DFT results

compound, space group, functional, result
Y5In6, Immm, DFT (r2SCAN), "ħω_p 2.91 eV; rms Fermi velocity ⟨v_F²⟩^(1/2) 3.77 ×10⁵ m/s; ρ0 × λ 24.8 ×10⁻¹⁶ Ω m²; ωp,min 2.49 eV; largest intraband plasma frequency 3.32 eV; best-axis ρλ 19.2 ×10⁻¹⁶ Ω m²"
HfRh7As2, I4/mmm, DFT (r2SCAN), "ħω_p 3.95 eV; rms Fermi velocity ⟨v_F²⟩^(1/2) 3.65 ×10⁵ m/s; ρ0 × λ 13.4 ×10⁻¹⁶ Ω m²; ωp,min 2.78 eV; largest intraband plasma frequency 4.42 eV; best-axis ρλ 10.8 ×10⁻¹⁶ Ω m²"
La3Al2Si2, C2/m, DFT (r2SCAN), "ħω_p 2.54 eV; rms Fermi velocity ⟨v_F²⟩^(1/2) 3.43 ×10⁵ m/s; ρ0 × λ 28.9 ×10⁻¹⁶ Ω m²; ωp,min 2.26 eV; largest intraband plasma frequency 2.96 eV; best-axis ρλ 23.1 ×10⁻¹⁶ Ω m²"
CaMg2Rh, Pnma, DFT (r2SCAN), "ħω_p 3.71 eV; rms Fermi velocity ⟨v_F²⟩^(1/2) 4.88 ×10⁵ m/s; ρ0 × λ 18.6 ×10⁻¹⁶ Ω m²; ωp,min 3.40 eV; largest intraband plasma frequency 4.18 eV; best-axis ρλ 15.6 ×10⁻¹⁶ Ω m²"
NdMgGa, P-62m, DFT (r2SCAN), "ħω_p 1.12 eV; rms Fermi velocity ⟨v_F²⟩^(1/2) 3.42 ×10⁵ m/s; ρ0 × λ 144 ×10⁻¹⁶ Ω m²; ωp,min 0.85 eV; largest intraband plasma frequency 1.54 eV; best-axis ρλ 80.6 ×10⁻¹⁶ Ω m²"
La4RuIn12, Im-3m, DFT (r2SCAN), ħω_p 3.16 eV; rms Fermi velocity ⟨v_F²⟩^(1/2) 4.09 ×10⁵ m/s; ρ0 × λ 22.9 ×10⁻¹⁶ Ω m²
La3NiCu2, Pnma, DFT (r2SCAN), "ħω_p 2.03 eV; rms Fermi velocity ⟨v_F²⟩^(1/2) 2.04 ×10⁵ m/s; ρ0 × λ 26.4 ×10⁻¹⁶ Ω m²; ωp,min 1.75 eV; largest intraband plasma frequency 2.22 eV; best-axis ρλ 23.2 ×10⁻¹⁶ Ω m²"
BaMg2Ge, P4/nmm, DFT (r2SCAN), "ħω_p 2.58 eV; rms Fermi velocity ⟨v_F²⟩^(1/2) 5.95 ×10⁵ m/s; ρ0 × λ 46.5 ×10⁻¹⁶ Ω m²; ωp,min 1.07 eV; largest intraband plasma frequency 3.06 eV; best-axis ρλ 32.8 ×10⁻¹⁶ Ω m²"